Compound & Symmetry & Theory & Remark & Result \\
\hline
Sc2Mg & P-3m1 & r²SCAN & - & unscreened Drude plasma energy 3.31 eV; minimum unscreened plasma energy over polarizations 2.79 eV; lowest plasmon energy ħω_pl 12.48 eV; LSPR quality factor −ε′/ε″ (λ = 633 nm) 0.17; solar absorptance of an opaque sample 40 %; fraction of daylight transmitted by a 10-nm-thick film 26 % \\
Li2SrNb2O7 & Cmcm & r²SCAN & - & absolute value of the nuclear quadrupole coupling constant of strontium 21.5 MHz; highest nuclear quadrupole resonance frequency of strontium 3.49 MHz; main component Vzz of the EFG tensor at Nb -5.85 ×10²¹ V/m²; ηQ(Nb) 0.13; absolute value of the nuclear quadrupole coupling constant of niobium 45.3 MHz; highest nuclear quadrupole resonance frequency of niobium 7.53 MHz \\
Mg5Pt4Zn4 & I4/m & r²SCAN & - & Pt 5d projected DOS at the Fermi level (states/eV per Pt atom) 0.12; Zn 3d projected DOS at the Fermi level (states/eV per Zn atom) 0.007 \\
Na3MnGa3O8 & R-3m & r²SCAN with spin–orbit coupling & - & magnetocrystalline anisotropy constant 0.085 MJ/m³; magnetocrystalline anisotropy energy 0.085 meV per magnetic atom \\
MoRh & P4/mmm & r²SCAN & - & atomic volume 14.5 Å³/atom \\
Ga4N3Sb & Pm & LDA & - & electronic density of states near the Fermi level (within about 0.2 eV) 0.185 states/eV per atom \\
Ca5AgO6 & C2/m & r²SCAN & without LO-TO splitting & ω_max(Γ) 479 1/cm \\
LaMgIn3 & I-4m2 & r²SCAN & - & ωp 3.84 eV; root mean square (RMS) electron velocity on the Fermi surface 4.91 ×10⁵ m/s; ρλ 18.1 ×10⁻¹⁶ Ω m²; lowest Drude plasma frequency 3.46 eV; maximum Drude plasma frequency 4.50 eV; resistivity scaling figure of merit ρλ for the best axis 12.5 ×10⁻¹⁶ Ω m² \\